DFT results

Within HSE06 hybrid DFT, Hf2AlFeCa3SiO12 (I-42d, No. 122) is found to have a calculated energy gap of 4.48 eV.

Within r2SCAN meta-GGA, SnIn2Ir2RhY3 (Amm2, No. 38) is found to have a g(E_F) of 0.64 per eV per atom.